Computed values

Task: estimate the PBEsol result for Ca3Ti2O7 [I4/mmm].
Answer: volume of the unit cell (Z = 2) 284.4 Å³

Task: estimate the LDA result for Sn2Hg3Se4Te [I4mm].
Answer: unit cell volume 489.7 Å³, number of formula units Z 2 and volume per atom 24.49 Å³

Q: What does r2SCAN+rVV10 give for CrB6O12 [R-3]?
A: The cell volume V (hexagonal axes) is 542.6 Å³ and the number of formula units Z is 3.

Q: What does optPBE-vdW give for Si3N [Cmmm]?
A: The unit cell volume is 534.9 Å³, the number of atoms in the cell is 16 and the volume per atom is 33.43 Å³.

Q: What does r2SCAN+rVV10 give for MoSi2O7 [P21]?
A: The unit-cell volume (Z = 8) is 1026 Å³.

Task: estimate the PET-MAD-S 1.6 (machine-learned potential) result for Ba3Ga2Ge2 [Immm].
Answer: volume of the conventional unit cell 436.3 Å³, number of atoms in the cell 14 and volume per atom 31.16 Å³

Q: What does MACE-MPA-0 (machine-learned potential) give for VNbO4 [Pmma]?
A: The unit cell volume (Z = 2) is 226.4 Å³.

Q: What does LAK give for V3Ir [Fm-3m]?
A: The unit cell volume is 219.5 Å³ and the number of formula units Z is 4.